| Compound | Space group | Case | Method | Result |
|---|---|---|---|---|
| Mg2SiSe4 | #62 | silicon-on-magnesium antisite, crystallographic site 4a located at 0, 0, 0 | r2SCAN with HSE06 band edges | transition level above valence band (+2/+1) 0.95 eV; transition level below conduction band (+2/+1) 2.12 eV; transition level above valence band (+1/0) 1.30 eV; transition level below conduction band (+1/0) 1.76 eV |
| silver tin selenide Ag4SnSe5 | #2 | - | r2SCAN+rVV10 | bulk modulus 28 GPa |
| CuGe2P3 | Cc | holes | HSE06 + SOC | highest power factor over relaxation time (with a coefficient of at least 100 microvolt per K, 300 K) 7.5 ×10¹⁰ W/(m K² s) |
| Ag0.1Cu0.9AlO2 | #166 | random solid solution | r2SCAN | mean nearest neighbour distances (Ag–O) 2.03 Å; mean nearest neighbour distances (Cu–O) 1.87 Å |